Compound  Symmetry  Functional  Remark  Result
amorphous titanium zirconium tantalum oxide (Zr/(Ti+Zr+Ta) = 0.2, Ta/(Ti+Zr+Ta) = 0.13)  -  r2SCAN+rVV10  a learned potential made the glass; this method failed its lab check; its conductivities tend to be low  Allen-Feldman thermal conductivity at 300 K 1.04 W/(m K); thermal diffusivity at 300 K 0.405 mm²/s
K3GaS3  P21/c  r2SCAN+rVV10  -  electron mass (at 17° from the normal to the bc plane) 0.38 m_e; electron mass (across that direction) 0.35 m_e